Crystal, Space group, Theory, Result
monoclinic YNbO4, "P21, No. 4", SevenNet-0 (machine-learned potential), unit cell volume (Z = 2) 150.0 Å³; volume per atom 12.50 Å³
monoclinic SbAs2P, "Pm, No. 6", r²SCAN+rVV10, unit cell volume (Z = 1) 95.36 Å³